r²SCAN run on LiBa2AlO4 (P21/m) finished: volume of the conventional unit cell (Z = 2) = 244.2 Å³, volume per atom = 15.26 Å³
HSE06 run on CsAuO2 (C2/m) finished: volume of the conventional unit cell (Z = 2) = 168.5 Å³
MACE-MPA-0 (machine-learned potential) run on InHOSe (P21/m) finished: volume of the conventional unit cell = 143.7 Å³, number of formula units Z = 2
r2SCAN0 run on NbCo3 (P63mc) finished: volume of the conventional unit cell = 318.2 Å³, number of atoms in the cell = 24
MACE-MPA-0 (machine-learned potential) run on ScB2 (Cmmm) finished: volume of the conventional unit cell = 60.15 Å³, number of atoms in the cell = 6, volume per atom = 10.03 Å³
r2SCAN+rVV10 run on KCaBeCl5 (C2/c) finished: volume of the conventional unit cell = 841.9 Å³, number of atoms in the cell = 32
PBE+D3(BJ) run on Si2GeO6 (C222) finished: volume of the conventional unit cell (Z = 2) = 263.5 Å³, volume per atom = 14.64 Å³
r2SCAN+SOC run on Nb3W5 (Pmm2) finished: volume of the conventional unit cell = 134.9 Å³, number of formula units Z = 1